DFT results

Q: What does DFT-HSE06 give for Ta2WCu in Fm-3m, no. 225?
A: The cell volume V is 258.7 Å³, the number of formula units Z is 4 and the volume per atom is 16.17 Å³.

Q: What does r2SCAN+rVV10 give for Sc5Te4Se4 in P2/c, no. 13?
A: The cell volume V (26 atoms) is 707.5 Å³ and the volume per atom is 27.21 Å³.

Task: estimate the PET-MAD-S 1.6 (machine-learned potential) result for RbCaLuF6 in P-6, no. 174.
Answer: cell volume V (Z = 1) 121.3 Å³

Q: What does revTPSS give for WCr4Al in F-43m?
A: The cell volume V (Z = 4) is 297.9 Å³ and the volume per atom is 12.41 Å³.

Q: What does r2SCAN+rVV10 give for Cs2RbBiCl6 in P2_1/c, no. 14?
A: The cell volume V (Z = 2) is 722.4 Å³.

Task: estimate the r2SCAN+rVV10 result for Ca(IO3)2 (calcium iodate) in P-3, no. 147.
Answer: cell volume V (Z = 1) 131.6 Å³

Q: What does GFN1-xTB (tight binding) give for Mo2SSe3 in P-3m1 (remark: doubtful: it relaxed to a cell whose proportions differ from the given one's by over 8%)?
A: The cell volume V (12 atoms) is 235.7 Å³.

Task: estimate the rigid-ion Morse (force field) result for ordered ZrGe0.5Si0.5O4 in P2/m, no. 10.
Answer: cell volume V (12 atoms) 129.4 Å³ and volume per atom 10.79 Å³

Task: estimate the DFT-r2SCAN result for SrMg12 in I4/mmm, no. 139.
Answer: cell volume V 647.4 Å³ and number of atoms in the cell 26

Task: estimate the MACE-MPA-0 (machine-learned potential) result for LiGaSSe in P3m1.
Answer: cell volume V (Z = 1) 72.46 Å³

Q: What does DFT-r2SCAN give for YbHf2Ta3Ge3 in I4/mmm, no. 139?
A: The cell volume V is 686.2 Å³ and the number of atoms in the cell is 36.

Q: What does r2SCAN+D4 give for hexagonal Sb2Te?
A: The cell volume V is 288.3 Å³ and the number of atoms in the cell is 9.

Q: What does DFT-PBE give for Ba2EuSbO6 in Fm-3m, no. 225?
A: The cell volume V (Z = 4) is 634.0 Å³.

Q: What does MACE-MPA-0 (machine-learned potential) give for TaTi5WCo5 in Imm2, no. 44?
A: The cell volume V is 333.8 Å³ and the number of formula units Z is 2.

Q: What does vdW-DF2 give for HgIn2Se4 in I-4?
A: The cell volume V is 458.9 Å³, the number of formula units Z is 2 and the volume per atom is 32.78 Å³.

Task: estimate the DFT (LDA) result for Ga3AlAs2Sb2 in Pmm2, no. 25.
Answer: cell volume V 200.2 Å³ and number of formula units Z 1

Q: What does DFT-r2SCAN give for Ir3Pd3Ge2Si in Amm2, no. 38?
A: The cell volume V is 264.8 Å³ and the number of formula units Z is 2.

Task: estimate the rev-vdW-DF2 result for FeB-type hafnium monosilicide.
Answer: cell volume V (Z = 4) 136.2 Å³

Task: estimate the PET-OMAD-S (machine-learned potential) result for K2TiNbO6 in Fm-3m, no. 225.
Answer: cell volume V (Z = 4) 493.3 Å³

Task: estimate the DFT-HSE06 result for Mg3Cd2ZnTe6 in P-4m2, no. 115.
Answer: cell volume V 400.7 Å³ and number of formula units Z 1

Q: What does DFT-PBE give for ilmenite CdSnO3 in R-3?
A: The cell volume V (hexagonal axes) is 405.6 Å³ and the number of formula units Z is 6.

Task: estimate the DFT-r2SCAN result for Ba2Mg2WSb2O12 in C2/m, no. 12.
Answer: cell volume V (38 atoms) 582.5 Å³ and volume per atom 15.33 Å³

Task: estimate the SCAN result for tetragonal lead titanate in P4mm, no. 99.
Answer: cell volume V 65.56 Å³ and number of atoms in the cell 5

Task: estimate the DFT-r2SCAN result for NbNi5Cu2Te2 in I4/mmm, no. 139.
Answer: cell volume V 288.6 Å³, number of formula units Z 2 and volume per atom 14.43 Å³